First-principles data

Formula	Space group	Method	Unit cell volume [Å³]	Number of atoms in the cell	Volume per atom [Å³]
B2 LuMg	Pm-3m	r²SCAN	51.38	2	25.69